[r²SCAN] Nb3AlN4 (Pm-3m, cubic): average interband ε2 from 800 to 2500 nm = 34.0, ⟨σ_abs⟩/V over the 700–1350 nm band for a small sphere in H₂O = 0.87 μm² per μm³, ⟨σ_abs⟩/V over the 400–700 nm band for a small sphere in H₂O = 39.3 μm² per μm³
[r²SCAN] IrRh6RuV (Cmmm, orthorhombic): average interband ε2 from 800 to 2500 nm = 111.2, ⟨σ_abs⟩/V over the 700–1350 nm band for a small sphere in H₂O = 1.6 μm² per μm³, ⟨σ_abs⟩/V over the 400–700 nm band for a small sphere in H₂O = 6.1 μm² per μm³
[r²SCAN] Sc6YSe8 (P63mc, hexagonal): average interband ε2 from 800 to 2500 nm = 20.0, ⟨σ_abs⟩/V over the 700–1350 nm band for a small sphere in H₂O = 16.9 μm² per μm³, ⟨σ_abs⟩/V over the 400–700 nm band for a small sphere in H₂O = 16.1 μm² per μm³
[r²SCAN] Ta25Ba4O40 (P2/m, monoclinic): average interband ε2 from 800 to 2500 nm = 5.1, ⟨σ_abs⟩/V over the 700–1350 nm band for a small sphere in H₂O = 5.9 μm² per μm³, ⟨σ_abs⟩/V over the 400–700 nm band for a small sphere in H₂O = 14.0 μm² per μm³